DFT results

Zn₃Mg₄ in R3̄, neutral missing zinc atom, 28-atom simulation cell | DFT-r2SCAN | maximum host-atom displacement 0.231 Å
CdZn5S6 in R3, neutral H interstitial, 24-atom cell | DFT-r2SCAN | maximum host-atom displacement 0.584 Å
ZnAu₈Hf₂ in C2/m, neutral zinc self-interstitial, 33-atom simulation cell | DFT-r2SCAN | maximum host-atom displacement 0.516 Å
GaIn₅Se₃S₃ in P1, neutral indium self-interstitial, 36-atom simulation cell | r2SCAN+D3(BJ) | maximum host-atom displacement 0.257 Å
Ta5NbMo6 in Immm, neutral B interstitial, 24-atom cell | DFT-r2SCAN | maximum host-atom displacement 0.443 Å
U2N2S in P-3m1, neutral N interstitial, 30-atom cell | DFT-PBEsol | maximum host-atom displacement 0.204 Å
PtZrSi₂ in P2₁/m, neutral silicon self-interstitial, 32-atom simulation cell | DFT-r2SCAN | maximum host-atom displacement 0.817 Å
Mg3Y3PtCuAl in P3, neutral Y interstitial, 27-atom cell | DFT-r2SCAN | maximum host-atom displacement 0.948 Å